Simulation summary

Calculations on BaZn2Si2O7 (space group Cmcm, No. 63) with r²SCAN yield a powder d of 0.00 pm/V and a largest d with pump and harmonic polarised alike of 0.00 pm/V. Calculations on intermetallic MgCuAgZn (space group F-43m, No. 216) with r²SCAN yield an interband ε2 (3 eV) of 15 and an interband ε2 (5 eV) of 2.8. Calculations on Si20C3 (space group Pm-3n, No. 223) with HSE yield a calculated least direct gap of 0.42 eV. With r²SCAN, we obtain for the copper sulfide Cu2S (space group Pnma, No. 62) an energy above hull of 31 meV/atom, a cohesive energy of 3.77 eV/atom and a density of 5.82 g/cm³. Experimentally, Cu2S (chalcocite, P21/c) has a density of 5.8 g/cm³ (specific gravity). Experimentally, Cu2S (phase not stated) has a cohesive energy of 3.55 eV per atom (heats of formation). With r2SCAN+rVV10, we obtain for Mn2GeSe4 (space group I-42m, No. 121) a nearest neighbours (Ge–Se) of 2.37 Å and a nearest neighbours (Mn–Se) of 2.51 Å. With r2SCAN+U+rVV10, we obtain for Co3TeO8 (space group R-3m) a net moment of 0.1 μB/atom. With r2SCAN+rVV10, we obtain for the thallium thorium chloride Tl2ThCl6 (space group P21/c, No. 14) a mean Bader basin volume (Tl) of 31.2 Å³, a mean Bader basin volume (Th) of 19.7 Å³ and a mean Bader basin volume (Cl) of 33.1 Å³. Calculations on GaBP2 (space group P-4m2, No. 115) with PET-OMat-S (machine-learned potential) yield a shear modulus (Hill average) of 75.32 GPa, a Young's modulus (Hill average) of 184.0 GPa, an elastic constant C11 of 213.2 GPa, an elastic constant C12 of 39.24 GPa, an elastic constant C13 of 69.73 GPa and an elastic constant C33 of 208.9 GPa.